Calculated properties

According to r2SCAN+rVV10, amorphous Hf–Sc–Al–O–N (23.5 at.% Hf, 11.7 at.% Sc, 3.9 at.% Al, 42 at.% O and 18.9 at.% N) (remark: a learned potential made the glass) has a harmonic heat capacity (100 K) of 0.130 J/(g K), a harmonic heat capacity (150 K) of 0.198 J/(g K), a harmonic heat capacity (200 K) of 0.252 J/(g K), a harmonic heat capacity (250 K) of 0.293 J/(g K), a harmonic heat capacity (300 K) of 0.323 J/(g K) and a harmonic heat capacity (400 K) of 0.362 J/(g K).
At the MACE-MPA-0 (machine-learned potential) level, Ge4Te3Se (Pm-3m) shows a lowest optical phonon at the zone centre (negative if imaginary) of -113.7 cm⁻¹.